DFT results

Ba3Pd7In2 in R-3m by r²SCAN => volume of the conventional unit cell (hexagonal axes) 789.1 Å³, number of atoms in the cell 36, volume per atom 21.92 Å³
monoclinic Mg2Zn2S3Se in C2/m by PBEsol => volume of the conventional unit cell 275.8 Å³, number of formula units Z 2
tetragonal YAg2In2 in I4/mmm by revTPSS => volume of the conventional unit cell 224.6 Å³, number of atoms in the cell 10
L11 PtCu by BLYP => volume of the conventional unit cell (hexagonal axes, Z = 3) 89.57 Å³